Crystal	Symmetry	System	Functional	Result
monoclinic FeCo3Pt2	P2/m, no. 10	-	DFT (PBEsol)	frequency of the lowest Γ-point optical mode (negative values denote imaginary frequencies) 73.26 cm^-1
rhombohedral Cs6PdSn2	R-3m, no. 166	-	r2SCAN meta-GGA	ρ_calc 4.27 g/cm³; E_coh per atom 1.77 eV atom⁻¹; DOS at the Fermi level 0.227 per eV per atom
hexagonal Hf6CoTe2	P-62m, no. 189	at the lattice parameters of Hf6CoSe2	OFR2	density of states within about 0.2 eV of the Fermi energy 0.491 states/eV per atom
monoclinic TlOsBr6	C2/c, no. 15	-	r2SCAN+rVV10	E above hull 0.0 meV per atom; E_coh per atom 2.91 eV atom⁻¹; ρ_calc 5.97 g/cm³; SOC-corrected formation energy -0.414 eV atom⁻¹
tetragonal ZrTi3Au4	P4mm, no. 99	-	r2SCAN meta-GGA	density of states at the Fermi energy including spin-orbit interaction 0.49 per eV per atom
tetragonal V4S9Br4	P4/nmm, no. 129	-	r2SCAN+rVV10	E above hull 0.0 meV per atom; E_coh per atom 4.03 eV atom⁻¹; ρ_calc 3.22 g/cm³
triclinic C16H10AgClN4O6	P-1, no. 2	-	r2SCAN+rVV10	N 2p PDOS per atom integrated over occupied states 3.4; normalized first moment of the occupied N 2p projected density of states about the VBM -3.87 eV; H 1s PDOS per atom integrated over occupied states 0.6; normalized first moment of the occupied H 1s projected density of states about the VBM -5.95 eV; Cl 3p PDOS per atom integrated over occupied states 1.4; normalized first moment of the occupied Cl 3p projected density of states about the VBM -7.87 eV
monoclinic CrNpF6	C2/m, no. 12	-	r2SCAN+U	magnitude of the Cr spin magnetic moment with spin-orbit coupling 2.44 μB; magnitude of the Np spin magnetic moment with spin-orbit coupling 3.31 μB